First-principles data

## CaLaY2Te4 [P2/m]
r²SCAN+rVV10 results
real relative permittivity (n² − k²) at 633 nm: 0.18
imaginary part of the dielectric constant at a wavelength of 633 nm: 2.6

## CdO$_3$Pb [R-3]
GAM results
calculated HOMO-LUMO gap: 0.115 eV

## AgBr$_6$Pd [C2/m], biaxially strained by +0.5% in the (001) plane
rev-vdW-DF2 results
V/N: 28.4 Å³ per atom

## Ge$_2$RuY$_3$Zn$_3$ [P-62m]
DFT-PBEsol results
V/N: 18.8 Å³ per atom

## F$_8$Sc$_2$Sr [C2/m], hydrogen in an interstitial position, growth conditions most conducive to defect formation
r²SCAN with HSE06 band edges results
remark: further charges may be stable
E$_{form}$ (E$_F$ at midgap): 0.37 eV

## Pb$_4$SSe$_4$Sr [Immm]
DFT-r2SCAN results
V/N: 29.2 Å³ per atom

## Cu4TiGeSe6 [Cm]
optPBE-vdW results
remark: doubtful: the gap is so narrow that the bands may be crossed or inverted
calculated band gap: 0.03 eV

## CoHfNiPt [Pmmm]
DFT-r2SCAN results
unscreened Drude ħω_p: 3.22 eV
lowest unscreened intraband plasma energy over electric-field directions: 2.95 eV
lowest plasmon frequency: 15.60 eV
solar absorptance of an opaque sample: 44 %
visible transmittance T$_{vis}$ at a film thickness of 10 nm: 10 %
width of the photon-energy range with hyperbolic dispersion: 0.00 eV

## stannous iodide [C2/m]
r²SCAN+rVV10 results
second-order elastic constant C$_{46}$: -1.6 GPa

## LaPdSiSn$_2$ [I4mm]
rev-vdW-DF2 results
V/N: 23.8 Å³ per atom

## IrSc$_3$Zn$_2$ [P4/mmm]
vdW-DF-cx results
calculated band gap: 0.00 eV

## GaIn$_3$Se$_4$ [P3m1], zinc substitutional on gallium, sublattice concentration 1/4
PET-OMat-S+D3(BJ) (machine-learned potential) results
energy of substitution: 0.34 eV

## Ge$_2$NbSb$_2$Ti [P4mm]
DFT-r2SCAN results
modulus of rigidity: 89.5 GPa
Young's modulus: 215 GPa
ν: 0.20
calculated density: 7.73 g/cc
incompressibility K: 119 GPa
A^U: 0.13

## InSbSn$_2$ [Pmmn]
r²SCAN+rVV10 results
modulus of rigidity: 23 GPa
Young's modulus: 59 GPa

## Cs2PtC2 [P-3m1], B on C's site
r²SCAN with HSE06 band edges results
remark: further charges may be stable
(0/−1) CTL above the VBM: 1.01 eV
(0/−1) CTL below the CBM: 0.92 eV

## Ga$_2$Pd$_2$Y [I4/mmm]
DFT-r2SCAN results
zz component of the Y electric-field-gradient tensor in its principal axis system: -0.97 ×10²¹ V/m²
EFG asymmetry (Y): 0.00
zz component of the Pd electric-field-gradient tensor in its principal axis system: -0.81 ×10²¹ V/m²
EFG asymmetry (Pd): 0.00
absolute value of eQV_zz/h at the palladium nucleus: 12.9 MHz
highest ν$_{NQR}$(Pd): 3.87 MHz

## In$_5$Mg$_8$Zn [I-4]
DFT-r2SCAN results
unscreened Drude ħω_p: 5.09 eV
lowest unscreened intraband plasma energy over electric-field directions: 4.99 eV
lowest plasmon frequency: 11.29 eV
plasmonic FOM (−Re ε/Im ε) at 633 nm: 1.7
solar absorptance of an opaque sample: 15 %
visible transmittance T$_{vis}$ at a film thickness of 10 nm: 17 %

## silver aluminum ditelluride [Pmn2$_1$], biaxially strained by -0.8% in the (100) plane
PET-OMat-S (machine-learned potential) results
lowest optical phonon frequency at Γ (imaginary shown as negative): 19.83 cm⁻¹

## iodine(III) chloride [P2$_1$/c], hydrogen in an interstitial position
r²SCAN+rVV10 with HSE06 band edges results
(+1/0) CTL above the VBM: 1.32 eV
(+1/0) CTL below the CBM: 1.57 eV
(0/−1) CTL above the VBM: 1.99 eV
(0/−1) CTL below the CBM: 0.89 eV

## lead fluoride sulfate [C2/c]
DFT-r2SCAN results
per-atom electron population of the occupied O(2p) states: 4.9
occupied O 2p band center relative to the valence band maximum: -3.36 eV
per-atom electron population of the occupied F(2p) states: 5.6
occupied F 2p band center relative to the valence band maximum: -3.50 eV

## Ce$_2$CoGa$_9$Ge$_2$ [P4/nmm]
DFT-r2SCAN results
magnetic moment: 0.00 μB/atom

## HfI$_6$In$_2$ [P2$_1$/c]
r²SCAN+rVV10 results
B$_0$: 15 GPa

## In4Ga5 [I4/mmm]
DFT-r2SCAN results
per-atom electron population of the occupied In(5s) states: 1.2
centroid of the occupied In 5s PDOS (E$_F$ = 0): -4.55 eV
per-atom electron population of the occupied In(5p) states: 1.7
centroid of the occupied In 5p PDOS (E$_F$ = 0): -4.07 eV
per-atom electron population of the occupied Ga(4s) states: 1.3
centroid of the occupied Ga 4s PDOS (E$_F$ = 0): -5.08 eV

## diyttrium trisulfide [Pnma], sulfur self-interstitial
DFT-HSE06 results
(+2/0) CTL above the VBM: 0.80 eV
(+2/0) CTL below the CBM: 0.66 eV

## TaVGeC [P63mc]
DFT-r2SCAN results
second-order elastic constant C$_{11}$: 306 GPa
second-order elastic constant C$_{12}$: 140 GPa
second-order elastic constant C$_{13}$: 164 GPa
second-order elastic constant C$_{33}$: 309 GPa
second-order elastic constant C$_{44}$: 172 GPa

## NO$_3$PSr$_2$ [Pnma], (010) face, terminated by O over Sr$_2$PON
DFT-r2SCAN results
surface energy γ: 0.94 J/m²

## AlGaSb$_2$ [C222]
DFT-HSE06 results
calculated widest DOS gap near the Fermi level E$_F$: 1.272 eV
calculated HOMO-LUMO gap: 1.272 eV

## Sc4Ni2GaGe4 [C2/m]
DFT-r2SCAN results
per-atom electron population of the occupied Ga(4p) states: 2.3
centroid of the occupied Ga 4p PDOS (E$_F$ = 0): -3.41 eV
per-atom electron population of the occupied Ge(4s) states: 1.4
centroid of the occupied Ge 4s PDOS (E$_F$ = 0): -9.18 eV
per-atom electron population of the occupied Ge(4p) states: 3.2
centroid of the occupied Ge 4p PDOS (E$_F$ = 0): -3.26 eV

## MgHgSn2P4 [I-4]
r²SCAN with spin–orbit coupling results
remark: The undoped crystal's own electrons and holes change the coefficient by 10 μV/K or more up to 10¹⁸ per cm³ at 900 K, and the second set's often at heavier doping and lower temperature too. Those values hang on the gap, and on giving electrons and holes the same relaxation time. r2SCAN usually makes a gap too narrow. HSE06 gives these bands a gap of 1.33 eV
intrinsic carrier conc. (T = 600 K): 1.2e+15 cm^-3
intrinsic carrier conc. (T = 900 K): 6.3e+16 cm^-3

## Pt2SeS [Fmmm]
DFT-HSE06 results
enthalpy of formation: -0.56 eV atom⁻¹

## monoclinic zirconium(IV) oxide, hafnium substitutional on zirconium neighboring a magnesium substitutional on zirconium
PBE0 results
remark: the host may rearrange around Hf_Zr–Mg_Zr(+1); the host may rearrange around Mg_Zr(+1)
binding energy of the complex (($\mathrm{Hf_{Zr}}$–$\mathrm{Mg_{Zr}}$)$^{•}$ from $\mathrm{Hf_{Zr}}^{×}$ + $\mathrm{Mg_{Zr}}^{•}$, positive if bound): 0.01 eV

## CrLi$_4$O$_6$Pt [C2]
DFT-r2SCAN results
on-site magnetic moment m_Cr: 1.73 μ_B